With r2SCAN meta-GGA, we obtain for YScF6 in No. 225 a density-of-states mass of conduction electrons of 9.0 mₑ, an effective density of states in the conduction band at 300 K of 6.8e+20 cm⁻³, an energy offset of the second conduction band from the first of 0.00 eV, an effective mass of a hole (m*_h) of 4.7 mₑ, a valence-band density-of-states effective mass of 19 mₑ and a N_v at 300 K of 2.1e+21 cm⁻³. With r2SCAN meta-GGA, we obtain for KPaOS2 in P4/mmm a density-of-states mass of conduction electrons of 14 mₑ, an effective density of states in the conduction band at 300 K of 1.3e+21 cm⁻³, an energy offset of the second conduction band from the first of 0.00 eV, an effective mass of a hole (m*_h) of 0.62 mₑ, a valence-band density-of-states effective mass of 0.97 mₑ and a N_v at 300 K of 2.4e+19 cm⁻³. With r²SCAN+rVV10, we obtain for WMo2S6 in No. 156 a density-of-states mass of conduction electrons of 3.0 mₑ, an effective density of states in the conduction band at 300 K of 1.3e+20 cm⁻³, an energy offset of the second conduction band from the first of 0.00 eV, an effective mass of a hole (m*_h) of 0.89 mₑ, a valence-band density-of-states effective mass of 0.83 mₑ and a N_v at 300 K of 1.9e+19 cm⁻³. With r²SCAN+rVV10, we obtain for CaYAuTe3 in No. 63 a density-of-states mass of conduction electrons of 1.2 mₑ, an effective density of states in the conduction band at 300 K of 3.4e+19 cm⁻³, an energy offset of the second conduction band from the first of 0.00 eV, an effective mass of a hole (m*_h) of 0.50 mₑ, a valence-band density-of-states effective mass of 0.79 mₑ and a N_v at 300 K of 1.8e+19 cm⁻³. With r²SCAN+rVV10, we obtain for BaTeSe in Cc a density-of-states mass of conduction electrons of 0.64 mₑ, an effective density of states in the conduction band at 300 K of 1.3e+19 cm⁻³, an energy offset of the second conduction band from the first of 0.14 eV, an effective mass of a hole (m*_h) of 1.3 mₑ, a valence-band density-of-states effective mass of 3.9 mₑ and a N_v at 300 K of 2e+20 cm⁻³. Calculations on W2MoTe2Se4 in No. 156 with r²SCAN+rVV10 yield a density-of-states mass of conduction electrons of 1.6 mₑ, an effective density of states in the conduction band at 300 K of 4.9e+19 cm⁻³, an energy offset of the second conduction band from the first of 0.25 eV, an effective mass of a hole (m*_h) of 0.88 mₑ, a valence-band density-of-states effective mass of 1.7 mₑ and a N_v at 300 K of 5.5e+19 cm⁻³. Calculations on Y2O2(CO3) (yttrium oxycarbonate) in No. 63 with r2SCAN meta-GGA yield a density-of-states mass of conduction electrons of 1.9 mₑ, an effective density of states in the conduction band at 300 K of 6.8e+19 cm⁻³, an energy offset of the second conduction band from the first of 0.00 eV, an effective mass of a hole (m*_h) of 1.7 mₑ, a valence-band density-of-states effective mass of 2.9 mₑ and a N_v at 300 K of 1.3e+20 cm⁻³. Calculations on Cs2HgI2F2 in I4/mmm with r²SCAN+rVV10 yield a density-of-states mass of conduction electrons of 0.52 mₑ, an effective density of states in the conduction band at 300 K of 9.5e+18 cm⁻³, an energy offset of the second conduction band from the first of 3.31 eV, an effective mass of a hole (m*_h) of 2.6 mₑ, a valence-band density-of-states effective mass of 4.0 mₑ and a N_v at 300 K of 2e+20 cm⁻³. With r2SCAN meta-GGA, we obtain for Heusler Ba2HgSn a density-of-states mass of conduction electrons of 0.87 mₑ, an effective density of states in the conduction band at 300 K of 2e+19 cm⁻³, an energy offset of the second conduction band from the first of 0.72 eV, an effective mass of a hole (m*_h) of 0.14 mₑ, a valence-band density-of-states effective mass of 0.88 mₑ and a N_v at 300 K of 2.1e+19 cm⁻³. Calculations on Ba2N2Te in No. 15 with r²SCAN+rVV10 yield a density-of-states mass of conduction electrons of 1.7 mₑ, an effective density of states in the conduction band at 300 K of 5.7e+19 cm⁻³, an energy of the next same-spin conduction band above the lowest conduction band of 0.04 eV, an effective mass of a hole (m*_h) of 3.7 mₑ, a valence-band density-of-states effective mass of 6.0 mₑ and a N_v at 300 K of 3.7e+20 cm⁻³. Calculations on C9H14CdN3NaO10 in No. 2 with r²SCAN+rVV10 yield a density-of-states mass of conduction electrons of 9.9 mₑ, an effective density of states in the conduction band at 300 K of 7.8e+20 cm⁻³, an energy offset of the second conduction band from the first of 0.01 eV, an effective mass of a hole (m*_h) of 19 mₑ, a valence-band density-of-states effective mass of 13 mₑ and a N_v at 300 K of 1.2e+21 cm⁻³. With r²SCAN+rVV10, we obtain for wurtz-stannite Ag2CdSnS4 a density-of-states mass of conduction electrons of 0.14 mₑ, an effective density of states in the conduction band at 300 K of 1.3e+18 cm⁻³, an energy offset of the second conduction band from the first of 1.08 eV, an effective mass of a hole (m*_h) of 0.79 mₑ, a valence-band density-of-states effective mass of 1.2 mₑ and a N_v at 300 K of 3.1e+19 cm⁻³. Calculations on Tl2AgPu3O12 in No. 12 with r2SCAN meta-GGA yield a density-of-states mass of conduction electrons of 3.6 mₑ, an effective density of states in the conduction band at 300 K of 1.7e+20 cm⁻³, an energy of the next same-spin conduction band above the lowest conduction band of 0.09 eV, an absolute energy difference between the majority- and minority-spin conduction band edges of 0.03 eV, an effective mass of a hole (m*_h) of 4.3 mₑ and a valence-band density-of-states effective mass of 4.2 mₑ. Calculations on Mg30FeCrO32 in No. 47 with r²SCAN+U yield a density-of-states mass of conduction electrons of 7.7 mₑ, an effective density of states in the conduction band at 300 K of 5.3e+20 cm⁻³, an energy of the next same-spin conduction band above the lowest conduction band of 0.00 eV, an absolute energy difference between the majority- and minority-spin conduction band edges of 0.17 eV, an effective mass of a hole (m*_h) of 31 mₑ and a valence-band density-of-states effective mass of 7.5 mₑ. Calculations on Li2FeF4 in No. 14 with r²SCAN+U yield a density-of-states mass of conduction electrons of 19 mₑ, an effective density of states in the conduction band at 300 K of 2e+21 cm⁻³, an energy of the next same-spin conduction band above the lowest conduction band of 0.13 eV, a valence-band density-of-states effective mass of 28 mₑ, a N_v at 300 K of 3.7e+21 cm⁻³ and a separation of the two highest valence bands in the VBM spin channel of 1.79 eV. Calculations on β-Sn2P2O7 in P-1 with r2SCAN meta-GGA yield a density-of-states mass of conduction electrons of 0.90 mₑ, an effective density of states in the conduction band at 300 K of 2.1e+19 cm⁻³, an energy offset of the second conduction band from the first of 0.56 eV, an effective mass of a hole (m*_h) of 8.5 mₑ, a valence-band density-of-states effective mass of 7.3 mₑ and a N_v at 300 K of 5e+20 cm⁻³.